First-principles data

Compound  Space group  Theory  Result
LaScNi4Ga2 intermetallic  P-6m2, No. 187  r²SCAN  colour CIELAB (L*) 77; colour CIELAB (a*) -2; colour CIELAB (b*) 3; colour CIELAB (C*) 4
In5SnBi  P4/mmm  r²SCAN  colour CIELAB (L*) 93; colour CIELAB (a*) -1; colour CIELAB (b*) 2; colour CIELAB (C*) 2
Y2Co2Al intermetallic  Immm, No. 71  r²SCAN  colour CIELAB (L*) 77; colour CIELAB (a*) 2; colour CIELAB (b*) 1; colour CIELAB (C*) 2
Ta4PtSi  P4/mcc  r²SCAN  colour CIELAB (L*) 79; colour CIELAB (a*) 1; colour CIELAB (b*) 0.00; colour CIELAB (C*) 1
Ag8Zn3Ga2 intermetallic  C2/m, No. 12  r²SCAN  colour CIELAB (L*) 88; colour CIELAB (a*) -1; colour CIELAB (b*) 3; colour CIELAB (C*) 3
Sr2MgZn intermetallic  P4/mmm, No. 123  r²SCAN  colour CIELAB (L*) 83; colour CIELAB (a*) -5; colour CIELAB (b*) 1; colour CIELAB (C*) 5
NiZn2Al6 intermetallic  P-62m, No. 189  r²SCAN  colour CIELAB (L*) 89; colour CIELAB (a*) 2; colour CIELAB (b*) -4; colour CIELAB (C*) 4
SrZn12 intermetallic  I4/mmm, No. 139  r²SCAN  colour CIELAB (L*) 89; colour CIELAB (a*) 0.00; colour CIELAB (b*) -1; colour CIELAB (C*) 1
YCI  C2/m  r²SCAN+rVV10  colour CIELAB (L*) 55; colour CIELAB (a*) 16; colour CIELAB (b*) 4; colour CIELAB (C*) 17
titanium niobium sulfide TiNb2S6  C2/m, No. 12  r²SCAN+rVV10  colour CIELAB (L*) 68; colour CIELAB (a*) -1; colour CIELAB (b*) 20; colour CIELAB (C*) 20
hafnium gallium tin carbide Hf4GaSnC2  P-6m2, No. 187  r²SCAN  colour CIELAB (L*) 75; colour CIELAB (a*) 4; colour CIELAB (b*) 1; colour CIELAB (C*) 4
CaPd15Bi4 intermetallic  P4/mmm, No. 123  r²SCAN  colour CIELAB (L*) 84; colour CIELAB (a*) 1; colour CIELAB (b*) 2; colour CIELAB (C*) 2
WRhPd intermetallic  Cmcm, No. 63  r²SCAN  colour CIELAB (L*) 82; colour CIELAB (a*) -1; colour CIELAB (b*) 1; colour CIELAB (C*) 2
YScAgAu intermetallic  P4mm, No. 99  r²SCAN  colour CIELAB (L*) 71; colour CIELAB (a*) 6; colour CIELAB (b*) 17; colour CIELAB (C*) 18
barium palladium tin arsenide BaPd2SnAs  I4/mmm, No. 139  r²SCAN  colour CIELAB (L*) 75; colour CIELAB (a*) 0.00; colour CIELAB (b*) 10; colour CIELAB (C*) 10
SmAuBi2  P4/nmm  r²SCAN+rVV10  colour CIELAB (L*) 84; colour CIELAB (a*) -1; colour CIELAB (b*) 2; colour CIELAB (C*) 2
Hf2PdPt5 intermetallic  Pbam, No. 55  r²SCAN  colour CIELAB (L*) 80; colour CIELAB (a*) 4; colour CIELAB (b*) -1; colour CIELAB (C*) 4
barium lanthanum nickel arsenide BaLaNi2As2  P-3m1, No. 164  r²SCAN  colour CIELAB (L*) 66; colour CIELAB (a*) 5; colour CIELAB (b*) 5; colour CIELAB (C*) 7
Sc4Ru2ZnGa intermetallic  R-3m, No. 166  r²SCAN  colour CIELAB (L*) 73; colour CIELAB (a*) -6; colour CIELAB (b*) -2; colour CIELAB (C*) 6
tantalum niobium boride Ta2NbB6  P6/mmm, No. 191  r²SCAN  colour CIELAB (L*) 87; colour CIELAB (a*) -1; colour CIELAB (b*) 2; colour CIELAB (C*) 2
YPt5 intermetallic  P6/mmm, No. 191  r²SCAN  colour CIELAB (L*) 84; colour CIELAB (a*) -2; colour CIELAB (b*) 5; colour CIELAB (C*) 5
MgZn2Ga3 intermetallic  Cmmm, No. 65  r²SCAN  colour CIELAB (L*) 94; colour CIELAB (a*) 0.00; colour CIELAB (b*) -1; colour CIELAB (C*) 1
calcium iridium zinc arsenide Ca2Ir4ZnAs3  P-4m2, No. 115  r²SCAN  colour CIELAB (L*) 78; colour CIELAB (a*) 0.00; colour CIELAB (b*) 7; colour CIELAB (C*) 7
Sr3PdZn intermetallic  P21/m, No. 11  r²SCAN  colour CIELAB (L*) 79; colour CIELAB (a*) -1; colour CIELAB (b*) 6; colour CIELAB (C*) 6
titanium niobium carbide Ti5NbC3  C2/m, No. 12  r²SCAN  colour CIELAB (L*) 73; colour CIELAB (b*) 0.00
Sr2Cu5Al5 intermetallic  Pmmm, No. 47  r²SCAN  colour CIELAB (L*) 81; colour CIELAB (a*) 0.00; colour CIELAB (b*) 1; colour CIELAB (C*) 1
Sc2SeS  P63/mmc, No. 194  r²SCAN  colour CIELAB (L*) 78; colour CIELAB (a*) -3; colour CIELAB (b*) 23; colour CIELAB (C*) 23
V5Cr4Mn intermetallic  P4/mmm, No. 123  r²SCAN  colour CIELAB (L*) 78; colour CIELAB (a*) -1; colour CIELAB (b*) -4; colour CIELAB (C*) 4
cesium scandium chloride CsScCl3  P63/mmc, No. 194  r²SCAN+rVV10  colour CIELAB (L*) 32; colour CIELAB (a*) 18; colour CIELAB (b*) 4; colour CIELAB (C*) 18
Pr3Tl5 intermetallic  Cmcm, No. 63  r²SCAN  colour CIELAB (L*) 79; colour CIELAB (a*) 1; colour CIELAB (b*) 0.00; colour CIELAB (C*) 1
hafnium nickel silicide HfNi2Si3  I4/mmm, No. 139  r²SCAN  colour CIELAB (L*) 77; colour CIELAB (a*) 0.00; colour CIELAB (b*) 4; colour CIELAB (C*) 4
CoMnN2  I-42d  r²SCAN  colour CIELAB (L*) 77; colour CIELAB (a*) 2; colour CIELAB (b*) 1; colour CIELAB (C*) 2